crystal & functional & result \\
\hline
monoclinic V$_{2}$O$_{5}$(001) on a cubic C(110) substrate & r²SCAN+rVV10 & closest atomic contact across the interface 1.39 Å \\
orthorhombic LaRh(010) on a cubic Ca$_{3}$SnO(110) substrate & r²SCAN+rVV10 & closest atomic contact across the interface 2.84 Å; interface dipole Δ 0.75 eV \\
Fddd TiSi2(010) on Fd-3m C(100) & r²SCAN+rVV10 & closest atomic contact across the interface 1.87 Å; interface dipole Δ -0.826 eV \\
orthorhombic Pt$_{3}$Ge$_{2}$(001) on a trigonal HfS$_{2}$(0001) substrate & r²SCAN+rVV10 & closest atomic contact across the interface 2.27 Å; interface dipole Δ -0.35 eV \\